First-principles data

| Compound | Space group | Case | Method | Median energy of optical transitions [eV] |
|---|---|---|---|---|
| Xe | No. 229 | under 1.5 GPa pressure | rVV10 | 9.396 |
| BaLu2PdO5 | P4/mbm | - | DFT-PBEsol | 7.111 |
| AgFrLi2S2 | No. 12 | - | DFT-HSE06 | 6.931 |